DFT results

Compound	Functional	Remark	Result
R$\bar{3}$m NiCl$_{2}$(0001) covered by P6$_{3}$/mmc BN(0001), lattice match 2	r2SCAN+rVV10	-	ideal work of separation (W$_{sep}$) 0.293 J/m^2; minimum distance across the interface d$_{min}$ 3.31 Å; interface dipole -0.0667 eV
Pmn21 Ag3AsS4(110) on P63mc GaN(10-10)	r2SCAN+rVV10	-	ideal work of separation (W$_{sep}$) 0.925 J/m^2; minimum distance across the interface d$_{min}$ 2.15 Å; interface dipole 0.107 eV
R$\bar{3}$m BaGeF$_{6}$(11$\bar{2}$0) covered by I4/mcm CuAl$_{2}$(110)	r2SCAN+rVV10	this method failed a lab check: work of separation	ideal work of separation (W$_{sep}$) 0.40 J/m^2
F-43m ZnSe(100) on Amm2 BaTiO3(100), fit 2	r2SCAN+rVV10	-	ideal work of separation (W$_{sep}$) 1.13 J/m^2; minimum distance across the interface d$_{min}$ 1.92 Å; interface dipole 0.161 eV